Q: What does MS2 give for zinc-blende GaAs (F-43m)?
A: The conventional cell volume is 183.9 Å³, the number of atoms in the cell is 8 and the volume per atom is 22.99 Å³.

Q: What does PBEsol give for MoSi2-type Au2Al (I4/mmm, #139)?
A: The conventional cell volume (Z = 2) is 96.73 Å³ and the volume per atom is 16.12 Å³.

Q: What does PBEsol give for SrZrO2Se (P4/mmm)?
A: The conventional cell volume is 93.18 Å³ and the number of atoms in the cell is 5.

Task: estimate the PET-MAD-S 1.6 (machine-learned potential) result for WZ AlAs.
Answer: conventional cell volume 91.81 Å³, number of atoms in the cell 4 and volume per atom 22.95 Å³

Q: What does PET-MAD-S 1.6 (machine-learned potential) give for LaB2C2 (I4/mcm, #140)?
A: The conventional cell volume (Z = 4) is 232.5 Å³.

Task: estimate the r2SCANh result for AlSiCN (P3m1).
Answer: conventional cell volume 41.28 Å³ and number of formula units Z 1

Q: What does r2SCAN give for SrZn2 (Imma)?
A: The conventional cell volume is 280.0 Å³ and the number of atoms in the cell is 12.

Q: What does PET-OMat-S (machine-learned potential) give for Sc3Ni (Immm, #71)?
A: The conventional cell volume is 160.4 Å³ and the number of atoms in the cell is 8.

Q: What does r2SCAN give for Ca2Ag5Al4 (Fmmm, #69)?
A: The conventional cell volume (Z = 4) is 913.0 Å³ and the volume per atom is 20.75 Å³.

Q: What does r2SCAN give for Mg2NiCu3 (R-3m, #166)?
A: The conventional cell volume (hexagonal axes) is 245.9 Å³ and the number of atoms in the cell is 18.

Task: estimate the r2SCAN result for WRu2Co (P4/mmm, #123).
Answer: conventional cell volume (Z = 1) 53.09 Å³

Q: What does PBEsol give for Li2Al2SeS3 (P1) (remark: doubtful: it relaxed to a cell whose proportions differ from the given one's by over 8%)?
A: The conventional cell volume is 164.1 Å³ and the number of formula units Z is 1.

Task: estimate the r2SCANh result for CrCd7Si8As4P12 (P1, #1).
Answer: conventional cell volume 689.6 Å³, number of atoms in the cell 32 and volume per atom 21.55 Å³

Q: What does PET-OMat-S (machine-learned potential) give for inverse Heusler Mn2NiGa (F-43m)?
A: The conventional cell volume is 195.2 Å³ and the number of formula units Z is 4.

Task: estimate the r2SCAN+D4 result for HCN (Imm2).
Answer: conventional cell volume (6 atoms) 77.76 Å³ and volume per atom 12.96 Å³

Q: What does PBE give for LaThIr2 (Pmmn)?
A: The conventional cell volume (8 atoms) is 191.0 Å³.

Task: estimate the HSE06 result for Al8P5Bi2As (Pm, #6).
Answer: conventional cell volume 370.7 Å³ and number of formula units Z 1

Task: estimate the HSE06 result for TlPdF3 (Pm-3m, #221).
Answer: conventional cell volume 81.55 Å³ and number of formula units Z 1

Task: estimate the r2SCAN result for Zr4N3 (C2/m).
Answer: conventional cell volume 194.0 Å³ and number of atoms in the cell 14

Task: estimate the MACE-MPA-0 (machine-learned potential) result for Rh3NiGa2 (P-3m1, #164).
Answer: conventional cell volume 81.18 Å³ and number of formula units Z 1

Q: What does BEEF-vdW give for Hf3Ti2S5Se5 (Cm)?
A: The conventional cell volume is 737.2 Å³ and the number of formula units Z is 2.

Task: estimate the HSE06 result for RuTaO4 (I41md, #109).
Answer: conventional cell volume 268.5 Å³ and number of atoms in the cell 24

Q: What does r2SCAN give for Cr5O8 (P-1, #2)?
A: The conventional cell volume (Z = 1) is 126.1 Å³.

Task: estimate the r2SCAN result for WRh2Ir (Cmcm, #63).
Answer: conventional cell volume 226.7 Å³, number of atoms in the cell 16 and volume per atom 14.17 Å³